Calculated properties

According to r2SCAN+SOC, AlHf4N4 [I4/m] (at 4 GPa) has a density of states within about 0.2 eV of the Fermi energy of 0.403 states/eV per atom.
At the r2SCAN+rVV10 with HSE06 band edges level, F_S in Cs3Pr2PmS6 [C2/m] (site 4i at 0.23 0 0.69, in the growth that favours it most) shows a formation energy (EF = Eg/2) of -0.52 eV.